Simulation summary

Calculations on GaAl₃PAs₃ (Pm) with PBEsol yield a lowest optical phonon at the zone centre (negative if imaginary) of 76.55 cm⁻¹, a mean linear thermal expansion coefficient at 300 K of 4.410 10⁻⁶/K, a mean Grüneisen parameter at 300 K of 0.603, a heat capacity at constant pressure at 300 K of 176.72 J/(mol K) and an entropy at 298.15 K of 217.12 J/(mol K). With r2SCAN+rVV10, we obtain for Y₈Pt₃AsTe₄ (R3̄m) an energy above hull of 78 meV/atom, a cohesive energy of 5.61 eV/atom, a states at Fermi level of 0.74 per eV per atom, an unenhanced Sommerfeld coefficient of 27.8 mJ/(mol K²), a density of 7.28 g/cm³ and a formation energy with spin-orbit coupling of -1.472 eV/atom. With r2SCAN, we obtain for TaAu₅ (C2/m) an energy above hull of 64 meV/atom, a cohesive energy of 4.17 eV/atom, a states at Fermi level of 0.42 per eV per atom, an unenhanced Sommerfeld coefficient of 5.88 mJ/(mol K²), a density of 18.29 g/cm³ and a formation energy with spin-orbit coupling of 0.000 eV/atom. With r2SCAN, we obtain for Zr₉Mo₄Ir (P6₃/mmc) an energy above hull of 19 meV/atom, a cohesive energy of 5.98 eV/atom, a states at Fermi level of 0.91 per eV per atom, an unenhanced Sommerfeld coefficient of 30.0 mJ/(mol K²), a density of 8.04 g/cm³ and a formation energy with spin-orbit coupling of -0.201 eV/atom. With PBEsol+DMFT, we obtain for ZrTiGe (Ima2) an electronic heat capacity coefficient γ of 4.845 mJ/(mol K²). Calculations on AmS3 (P21/m) with r2SCAN+rVV10 yield an energy above hull of 74 meV/atom, a cohesive energy of 4.18 eV/atom, a states at Fermi level of 0.30 per eV per atom, an unenhanced Sommerfeld coefficient of 2.84 mJ/(mol K²), a density of 5.98 g/cm³ and a formation energy with spin-orbit coupling of -1.262 eV/atom. Calculations on Sr₂AgAuO₄ (C2/m) with r2SCAN yield an isochoric heat capacity (50 K) of 49.6 J/(mol K), an isochoric heat capacity (100 K) of 94.4 J/(mol K), an isochoric heat capacity (200 K) of 147.2 J/(mol K), an isochoric heat capacity (298 K) of 170.4 J/(mol K), an isochoric heat capacity (600 K) of 191.2 J/(mol K) and an isochoric heat capacity (1000 K) of 196.8 J/(mol K). With r2SCAN, we obtain for Ag₃Al (R3) an energy above hull of 0.0 meV/atom, a cohesive energy of 3.11 eV/atom, a states at Fermi level of 0.16 per eV per atom, an unenhanced Sommerfeld coefficient of 1.48 mJ/(mol K²) and a density of 8.68 g/cm³. In experiments on Ag3Al (Mn type (cP20), P4332), the density is 8.7 g/cm³. Calculations on C54 TiSi₂ with PBEsol+DMFT yield an electronic heat capacity coefficient γ of 2.907 mJ/(mol K²). In experiments on it, the Sommerfeld coefficient is 3.36 mJ/(mol K²) (face-centred orthorhombic, single crystal, low-temperature heat capacity). With r2SCAN, we obtain for PtAlTeO₆ (P4₂nm) an energy above hull of 127 meV/atom, a cohesive energy of 4.62 eV/atom, a states at Fermi level of 0.26 per eV per atom, an unenhanced Sommerfeld coefficient of 5.49 mJ/(mol K²), a density of 7.55 g/cm³ and a formation energy with spin-orbit coupling of -1.450 eV/atom. With PBEsol+DMFT, we obtain for NbPt₃ (Pm3̄m) an electronic heat capacity coefficient γ of 17.696 mJ/(mol K²). With r2SCAN, we obtain for Sr₂InSn₂ (C2/m) an energy above hull of 43 meV/atom, a cohesive energy of 3.16 eV/atom, a states at Fermi level of 0.27 per eV per atom, an unenhanced Sommerfeld coefficient of 3.15 mJ/(mol K²), a density of 5.41 g/cm³ and a formation energy with spin-orbit coupling of -0.658 eV/atom. With r2SCAN+rVV10, we obtain for SrNi (R-3m) an energy above hull of 8 meV/atom, a cohesive energy of 3.44 eV/atom, a states at Fermi level of 0.44 per eV per atom, an unenhanced Sommerfeld coefficient of 2.08 mJ/(mol K²) and a density of 4.32 g/cm³. Calculations on Li₇In₂ (P3̄m1) with r2SCAN yield an energy above hull of 8 meV/atom, a cohesive energy of 2.02 eV/atom, a states at Fermi level of 0.45 per eV per atom, an unenhanced Sommerfeld coefficient of 9.45 mJ/(mol K²) and a density of 2.79 g/cm³. With r2SCAN, we obtain for Sr₂NBr (R3̄m) a vibrational entropy (50 K) of 16.4 J/(mol K), a vibrational entropy (100 K) of 51.2 J/(mol K), a vibrational entropy (200 K) of 104.8 J/(mol K), a vibrational entropy (298 K) of 140.8 J/(mol K), a vibrational entropy (600 K) of 208.0 J/(mol K) and a vibrational entropy (1000 K) of 258.4 J/(mol K). Calculations on La₂PdAl (R3m) with r2SCAN yield an energy above hull of 91 meV/atom, a cohesive energy of 4.45 eV/atom, a states at Fermi level of 0.93 per eV per atom, an unenhanced Sommerfeld coefficient of 8.80 mJ/(mol K²) and a density of 6.73 g/cm³. With r2SCAN, we obtain for PrNiGa (Pnma) an energy above hull of 14 meV/atom, a states at Fermi level of 0.64 per eV per atom, an unenhanced Sommerfeld coefficient of 4.50 mJ/(mol K²) and a density of 7.75 g/cm³. With r2SCAN, we obtain for Ti₃Ru₂Pt (P4/mmm) an energy above hull of 73 meV/atom, a cohesive energy of 6.21 eV/atom, a states at Fermi level of 0.80 per eV per atom, an unenhanced Sommerfeld coefficient of 11.28 mJ/(mol K²), a density of 10.1 g/cm³ and a formation energy with spin-orbit coupling of -0.820 eV/atom. With r2SCAN+U+rVV10, we obtain for Tl₂MnBr₅ (P4/mmm) an energy above hull of 98 meV/atom, a states at Fermi level of 0.15 per eV per atom, an unenhanced Sommerfeld coefficient of 2.88 mJ/(mol K²), a density of 5.52 g/cm³ and a formation energy with spin-orbit coupling of -0.846 eV/atom. Calculations on YPt₃Ga₄ (P4/mmm) with r2SCAN yield an energy above hull of 42 meV/atom, a cohesive energy of 4.92 eV/atom, a states at Fermi level of 0.44 per eV per atom, an unenhanced Sommerfeld coefficient of 8.40 mJ/(mol K²), a density of 10.89 g/cm³ and a formation energy with spin-orbit coupling of -0.835 eV/atom. Calculations on Fe₉Se₈ (P4mm) with r2SCAN yield an energy above hull of 37 meV/atom, a cohesive energy of 4.01 eV/atom, a states at Fermi level of 0.24 per eV per atom, an unenhanced Sommerfeld coefficient of 9.7 mJ/(mol K²) and a density of 5.39 g/cm³. With PET-OMAD-S (machine-learned potential), we obtain for D022-TiGa₃ (I4/mmm) a lowest optical phonon at the zone centre (negative if imaginary) of 113.1 cm⁻¹, a mean linear thermal expansion coefficient at 300 K of 14.28 10⁻⁶/K, a thermal expansion coefficient across the c axis at 300 K of 11.54 10⁻⁶/K, a thermal expansion coefficient along the c axis at 300 K of 19.77 10⁻⁶/K, a mean Grüneisen parameter at 300 K of 1.741 and a heat capacity at constant pressure at 300 K of 96.32 J/(mol K). With r2SCAN+rVV10, we obtain for Ba₂AgAs₃ (Fmmm) an energy above hull of 96 meV/atom, a cohesive energy of 3.68 eV/atom, a states at Fermi level of 0.28 per eV per atom, an unenhanced Sommerfeld coefficient of 4.02 mJ/(mol K²) and a density of 5.97 g/cm³. Calculations on YScIn2 (Cmmm) with r2SCAN yield an energy above hull of 34 meV/atom, a cohesive energy of 3.79 eV/atom, a states at Fermi level of 0.54 per eV per atom, an unenhanced Sommerfeld coefficient of 5.08 mJ/(mol K²) and a density of 6.18 g/cm³.